Computed values

LiMnF4 (space group P21/c), (010) surface, 9.3 Å film
functional: HSE06 hybrid DFT
surface ionization energy: 9.13 eV

(11-22) BaPdWO6 surface (space group #149), half a plane of O termination above O, half a plane of O and BaPdW, from the bulk band edges
functional: r2SCAN meta-GGA
surface ionization energy: 6.71 eV

(0 1 1) AlSbO4 surface (space group #18)
functional: r2SCAN+rVV10
surface ionization energy: 8.14 eV

SbAsS3 (space group Pnma), (001) surface, ending in S over AsS, from the bulk band edges
functional: HSE06 hybrid DFT
surface ionization energy: 5.80 eV

Cu3V2O9(O2) (space group #12), (1 0 0) facet, O termination above 2 O and O, from the bulk band edges
functional: r2SCAN meta-GGA
surface ionization energy: 7.62 eV

(0 0 1) CaZnO2 surface (space group #62), 16.0 Å film
functional: HISS
surface ionization energy: 7.52 eV

N-wollastonite (YSiO2N) (space group #15), (0 1 0) facet, 4 O termination above Y, half a plane of Y and 2 Si, from the bulk band edges
functional: r2SCAN meta-GGA
surface ionization energy: 5.39 eV

(1 0 0) Ga2SnO4 surface (space group #40), SnO termination above O, from the bulk band edges
functional: HSE06 hybrid DFT
surface ionization energy: 6.84 eV